DFT results

compound	space group	case	functional	result
Y4RhAl12	Im-3m	-	r2SCAN with the coupling to phonons	linear specific heat coefficient γel (r2SCAN, incl. any SOC correction) 11.26 mJ/(mol K²)
C7H4N3OTl	P-1	n-type carriers	r2SCAN + spin-orbit coupling	(S²σ/τ)_max at T = 300 K 4.9 ×10¹⁰ W/(m K² s); (S²σ/τ)_max at T = 600 K 7.0 ×10¹⁰ W/(m K² s); (S²σ/τ)_max at T = 900 K 7.4 ×10¹⁰ W/(m K² s)